* HfZrRh₂ (Amm2, orthorhombic): r²SCAN ΔE_hull 54 meV atom⁻¹, atomization energy per atom 6.61 eV atom⁻¹, density of states at the Fermi energy 0.62 per eV per atom, band value of the electronic specific heat coefficient 5.84 mJ/(mol K²), density 11.11 g cm⁻³, DFT+SOC formation energy -0.876 eV atom⁻¹
* Ti2Ga3Al3 (Pmmm): r²SCAN ΔE_hull 57 meV atom⁻¹, atomization energy per atom 3.96 eV atom⁻¹, density of states at the Fermi energy 0.54 per eV per atom, band value of the electronic specific heat coefficient 10.16 mJ/(mol K²), density 5.24 g cm⁻³
* MgVB₁₄ (Imma, orthorhombic): r²SCAN ΔE_hull 88 meV atom⁻¹, atomization energy per atom 5.96 eV atom⁻¹, density of states at the Fermi energy 0.11 per eV per atom, band value of the electronic specific heat coefficient 4.3 mJ/(mol K²), density 3.04 g cm⁻³
* Y₃Sn₄ (Cmcm, orthorhombic): r²SCAN ΔE_hull 13 meV atom⁻¹, atomization energy per atom 4.38 eV atom⁻¹, density of states at the Fermi energy 0.32 per eV per atom, band value of the electronic specific heat coefficient 5.32 mJ/(mol K²), density 6.41 g cm⁻³, DFT+SOC formation energy -0.750 eV atom⁻¹
* AgNb₂Se₄S₂ (C2/m, monoclinic): r2SCAN+rVV10 ΔE_hull 76 meV atom⁻¹, atomization energy per atom 4.46 eV atom⁻¹, density of states at the Fermi energy 0.56 per eV per atom, band value of the electronic specific heat coefficient 11.79 mJ/(mol K²), density 5.73 g cm⁻³
* FeCo₃Ga₂ (P4/mmm, tetragonal): r²SCAN ΔE_hull 25 meV atom⁻¹, atomization energy per atom 4.29 eV atom⁻¹, density of states at the Fermi energy 0.34 per eV per atom, band value of the electronic specific heat coefficient 4.74 mJ/(mol K²), density 8.85 g cm⁻³
* Ba2Zn2In (C2/m): r²SCAN ΔE_hull 60 meV atom⁻¹, atomization energy per atom 2.20 eV atom⁻¹, density of states at the Fermi energy 0.75 per eV per atom, band value of the electronic specific heat coefficient 8.80 mJ/(mol K²), density 5.44 g cm⁻³
* Ta₃V₂Ga₃ (P6₃/mcm, hexagonal): r²SCAN ΔE_hull 2 meV atom⁻¹, atomization energy per atom 5.55 eV atom⁻¹, density of states at the Fermi energy 0.45 per eV per atom, band value of the electronic specific heat coefficient 8.56 mJ/(mol K²), density 11.41 g cm⁻³, DFT+SOC formation energy -0.339 eV atom⁻¹
* Sr₆CuAg₃ (P2₁/m, monoclinic): r²SCAN ΔE_hull 73 meV atom⁻¹, atomization energy per atom 2.45 eV atom⁻¹, density of states at the Fermi energy 0.77 per eV per atom, band value of the electronic specific heat coefficient 18.1 mJ/(mol K²), density 4.15 g cm⁻³
* MnCoP2 (P21/m): r²SCAN ΔE_hull 52 meV atom⁻¹, atomization energy per atom 4.21 eV atom⁻¹, density of states at the Fermi energy 0.44 per eV per atom, band value of the electronic specific heat coefficient 4.12 mJ/(mol K²), density 6.27 g cm⁻³
* LaIrPdSn₂ (P4/nmm, tetragonal): r²SCAN ΔE_hull 29 meV atom⁻¹, atomization energy per atom 5.10 eV atom⁻¹, density of states at the Fermi energy 0.45 per eV per atom, band value of the electronic specific heat coefficient 5.35 mJ/(mol K²), density 10.1 g cm⁻³, DFT+SOC formation energy -0.753 eV atom⁻¹
* La₄Mg₃Ni₂ (P2/m, monoclinic): r²SCAN ΔE_hull 0.0 meV atom⁻¹, atomization energy per atom 3.55 eV atom⁻¹, density of states at the Fermi energy 0.96 per eV per atom, band value of the electronic specific heat coefficient 20.25 mJ/(mol K²), density 5.08 g cm⁻³
* RbK₂(CO₃)₂ (R3̄m, rhombohedral): r²SCAN ΔE_hull 29 meV atom⁻¹, atomization energy per atom 4.89 eV atom⁻¹, density of states at the Fermi energy 0.51 per eV per atom, band value of the electronic specific heat coefficient 13.3 mJ/(mol K²), density 2.47 g cm⁻³
* TiMoAl₆ (P4/mmm, tetragonal): r²SCAN ΔE_hull 0.0 meV atom⁻¹, atomization energy per atom 4.38 eV atom⁻¹, density of states at the Fermi energy 0.22 per eV per atom, band value of the electronic specific heat coefficient 4.16 mJ/(mol K²), density 4.19 g cm⁻³
* Tl₃Ca₂CeS₆ (C2/m, monoclinic): r2SCAN+rVV10 ΔE_hull 82 meV atom⁻¹, atomization energy per atom 4.31 eV atom⁻¹, density of states at the Fermi energy 0.56 per eV per atom, band value of the electronic specific heat coefficient 15.7 mJ/(mol K²), density 5.53 g cm⁻³, DFT+SOC formation energy -1.414 eV atom⁻¹
* Hf₇P₄ (C2/m, monoclinic): r²SCAN ΔE_hull 9 meV atom⁻¹, atomization energy per atom 6.44 eV atom⁻¹, density of states at the Fermi energy 0.43 per eV per atom, band value of the electronic specific heat coefficient 11.2 mJ/(mol K²), density 11.63 g cm⁻³, DFT+SOC formation energy -1.164 eV atom⁻¹